Computed values

crystal; symmetry; case; theory; remark; result
nickel cobalt manganese telluride NiCo₂MnTe₆; R3, No. 146; -; r2SCAN meta-GGA; -; "Mn quadrupolar coupling constant CQ (absolute value) 5.52 MHz; highest NQR transition frequency for Mn 1.66 MHz"
MgInSn₂ intermetallic; P4/mmm, No. 123; 119Sn Mössbauer parameters; r2SCAN meta-GGA; -; "Sn isomer shift relative to CaSnO₃ or SnO₂ 2.67 mm/s; tin quadrupole splitting Δ 0.41 mm/s; Vzz(Sn) -4.90 ×10²¹ V/m²; quadrupole asymmetry parameter for tin 0.00"
Sc3Pd2Ga; P4/mmm; -; r2SCAN meta-GGA; -; "single-crystal elastic constant C11 147 GPa; single-crystal elastic constant C12 80.5 GPa; single-crystal elastic constant C13 94.3 GPa; single-crystal elastic constant C33 121 GPa; single-crystal elastic constant C44 52.9 GPa; single-crystal elastic constant C66 48.8 GPa"
LiCa2LaTe4; P2/m; -; r2SCAN+rVV10; -; "ΔE_hull 36 meV per atom; crystal binding energy relative to isolated atoms 4.27 eV per atom; crystallographic density Dx 4.78 g/cm^3; formation energy E_f calculated with spin–orbit coupling (SOC) -1.729 eV per atom"
GeHgSe2; R3m; on the lattice of SnHgSe2; DFT-LDA; -; wavenumber of the lowest-lying optical phonon at the Brillouin zone centre (negative if imaginary) 29.27 cm^-1
FeCo₂Ga₄ intermetallic; I4/mmm, No. 139; -; r2SCAN meta-GGA; -; "color coordinate L* 75; b* coordinate in CIELAB colour space 1"
sodium manganese chloride Na₃MnCl₆; P2₁/c, No. 14; -; r2SCAN+U; -; ΔEf -1.74 eV per atom
CsYbTe4; P4/nbm; -; r2SCAN+rVV10; -; cell volume per atom 36.6 Å3/atom
Sr₂Pd₅Au₁₂ intermetallic; R3̄m, No. 166; -; r2SCAN meta-GGA; -; cell volume per atom 19.1 Å3/atom
Cd(PF₆)Cl; P1, No. 1; -; r2SCAN+rVV10; -; energy separation between the two highest valence bands 0.12 eV
Cu2(PO4)F; C2/c; at 300 K; r2SCAN meta-GGA; -; "cubic anharmonicity of the forces at classical thermal amplitudes as a percentage of the harmonic term 15; 100 × κC/(κP + κC) 51"
C₄H₂₀B₂₀Te₄; P1̄, No. 2; -; r2SCAN+rVV10 shifted to the HSE06 gap; -; "long-wavelength limit of the optical refractive index n∞ 2.04; ε_inf 4.17; index of refraction at 589 nm 2.11; long-wavelength birefringence 0.238; birefringence value (Δn) at λ = 589 nm 0.299; reciprocal dispersive power 18"
BeZn₄SeTe₄; Imm2, No. 44; -; DFT (PBEsol); without LO-TO splitting; highest-frequency Γ mode without LO–TO splitting 467 cm^-1
LaPdInGa₂ intermetallic; Imm2, No. 44; ε_biax = +1.5% in the (100) plane; DFT (PBEsol); -; cell volume per atom 21.4 Å3/atom
zirconium cadmium hydride Zr₃CdH; Pm3̄m, No. 221; -; r2SCAN meta-GGA; -; "Zr 4d PDOS at EF (states/eV/Zr atom) 0.60; Cd 4d PDOS at EF (states/eV/Cd atom) 0.014; H 1s PDOS at EF (states/eV/H atom) 0.007"
BaV(PO₄)₂; P1̄, No. 2; -; r2SCAN+U; -; "ΔE_hull 15 meV per atom; crystallographic density Dx 3.96 g/cm^3"